| compound | symmetry | system | theory | remark | effective mass of electrons [m_e] |
|---|---|---|---|---|---|
| Zn$_3$AcN$_3$ | P6$_3$/m | - | r²SCAN | - | 0.24 |
| C$_6$H$_2$Cl$_2$O$_4$ | P2$_1$/c | -1% (001) biaxial strain | r²SCAN | - | 3.13 |
| AlYO$_3$ | Pmc2$_1$ | - | r²SCAN | doubtful | 0.89 |
| NH4F·NH3 | Pca2_1, no. 29 | - | r²SCAN+rVV10 | - | 0.56 |